Simulation summary

TiNi2Ga on α-Ga2O3(0001); r²SCAN with HSE06 band edges (remark: this method failed its lab check); Schottky barrier height for electrons: 0.61 eV; Schottky barrier height for holes: 4.02 eV
CuMn2WO6 [P1]; r²SCAN+U+rVV10 (remark: the magnetic order is undecided); total magnetic moment per atom: 0.00 μB/atom
CsLiCuAgBr4 [No. 5]; BLYP; volume per atom: 35.1 A^3/atom
Fr5NpO6 [No. 12]; r²SCAN shifted to the HSE06 gap+SOC; refractive index in the long-wavelength limit: 1.92; high-frequency relative permittivity: 3.67; n at 589 nm: 1.96; optical birefringence (λ → ∞): 0.027; refractive-index anisotropy at 589 nm: 0.030; reciprocal dispersive power: 25
BiScGeO5 [No. 15]; r²SCAN; E_above_hull: 45 meV atom⁻¹; cohesive energy of the solid: 5.34 eV/atom; crystal density: 6.36 g/cm^3; heat of formation with spin-orbit effects included: -2.227 eV/atom
V12Rh3Si [No. 47]; r²SCAN; imaginary part of the interband dielectric function at 3 eV: 18; imaginary part of the interband dielectric function at 5 eV: 10
film of VB(010) on BaMg2As2(0001), lattice match 2; r²SCAN+rVV10; shortest nearest-neighbor distance across the interface: 2.47 Å; interface dipole: 1.17 eV
Rb2Se3O7 [No. 2]; r²SCAN; mean Bader charge on rubidium atoms: 0.90 e; mean Bader charge on selenium atoms: 2.00 e; mean Bader charge on oxygen atoms: -1.11 e
Er4Sb3 [No. 220]; r²SCAN+rVV10; formation energy: -1.14 eV/atom
TaRu3Ga2 [No. 123]; r²SCAN; average interband contribution to Im(ε) in the 800–2500 nm range: 11
BaSiF6 [No. 166], phosphorus at the silicon position; HSE; transition level (+/-) above Ev: 6.83 eV; transition level (+/-) below Ec: 3.33 eV
Ag3Zn7Ga2 [No. 10]; r²SCAN; imaginary part of the interband dielectric function at 0.5 eV: 122; imaginary part of the interband dielectric function at 0.75 eV: 97; imaginary part of the interband dielectric function at 1 eV: 70; imaginary part of the interband dielectric function at 1.25 eV: 55; imaginary part of the interband dielectric function at 1.5 eV: 45; imaginary part of the interband dielectric function at 2 eV: 24